Computed values

According to r²SCAN, CaCuPtO4 in C2/c has a C44 of 69.7 GPa, a C55 of 62.8 GPa, a C66 of 30.7 GPa, a C15 of 3.7 GPa, a C25 of -4.8 GPa and a C35 of 23.7 GPa.

At the r²SCAN level, BaSrAu2 in Amm2 shows a C44 of 15.9 GPa, a C55 of 18.9 GPa and a C66 of 19.4 GPa.

According to r²SCAN, HfNiSi in Pnma has a C44 of 130 GPa, a C55 of 120 GPa and a C66 of 138 GPa.

At the r²SCAN level, Sc4Ni2Cu in R-3m shows a C11 of 120 GPa, a C12 of 83.5 GPa, a C13 of 68.2 GPa, a C33 of 122 GPa, a C44 of 46.6 GPa and a C14 of 7.8 GPa.

At the r²SCAN level, Sr5Ir2Zn5 in C2/m shows a C44 of 20.3 GPa, a C55 of 14.3 GPa, a C66 of 21.6 GPa, a C15 of 1.0 GPa, a C25 of 6.1 GPa and a C35 of 1.1 GPa.

According to r²SCAN, BaS2O7 in P-1 has a C24 of -19.8 GPa, a C25 of 0.9 GPa, a C26 of -0.9 GPa, a C34 of -13.8 GPa, a C35 of 0.4 GPa and a C36 of -1.9 GPa.

According to r²SCAN, Mn(BH4)2 in I41/acd has a C11 of 46.4 GPa, a C12 of 11.0 GPa, a C13 of 27.7 GPa, a C33 of 53.8 GPa, a C44 of 16.9 GPa and a C66 of 7.9 GPa.

At the r²SCAN level, MgZrPt2Al2 in P-3m1 shows a C11 of 263 GPa, a C12 of 133 GPa, a C13 of 91.0 GPa, a C33 of 176 GPa, a C44 of 41.9 GPa and a C14 of -2.7 GPa.

At the r²SCAN level, KTbP4O12 in P21 shows a C46 of -4.0 GPa.

According to r2SCAN+rVV10, La6AsTe3S2 in C2/m has a C11 of 115 GPa, a C12 of 35.7 GPa, a C13 of 53.2 GPa, a C22 of 115 GPa, a C23 of 53.5 GPa and a C33 of 102 GPa.

According to r²SCAN, low-temperature orthorhombic La2CuO4 has a C44 of 65.8 GPa, a C55 of 94.2 GPa and a C66 of 52.6 GPa.

At the r²SCAN level, BaMg4Zn in Pmma shows a C11 of 42.9 GPa, a C12 of 26.7 GPa, a C13 of 19.9 GPa, a C22 of 48.6 GPa, a C23 of 21.9 GPa and a C33 of 36.3 GPa.

At the r²SCAN level, La2Mn3ZnGe4 in P-4m2 shows a C11 of 161 GPa, a C12 of 35.5 GPa, a C13 of 50.0 GPa, a C33 of 126 GPa, a C44 of 60.0 GPa and a C66 of 55.0 GPa.

According to r2SCAN+U, Ni2InSbO6 in R3 has a C11 of 310 GPa, a C12 of 146 GPa, a C13 of 126 GPa, a C33 of 267 GPa, a C44 of 87.2 GPa and a C14 of 0.5 GPa.

At the r²SCAN level, Zr2Ti2Co in C2/m shows a C11 of 171 GPa, a C12 of 68.3 GPa, a C13 of 90.2 GPa, a C22 of 169 GPa, a C23 of 81.8 GPa and a C33 of 146 GPa.

According to r2SCAN+rVV10, C8H9NO5S in P-1 has a C11 of 17.4 GPa, a C12 of 8.6 GPa, a C13 of 9.4 GPa, a C22 of 27.8 GPa, a C23 of 14.8 GPa and a C33 of 36.5 GPa.